Compound & Space group & Method & Computed band gap [eV] \\
\hline
vacancy-ordered double perovskite Rb2TiCl6 & Fm-3m & hybrid DFT (HSE06) & 3.46 \\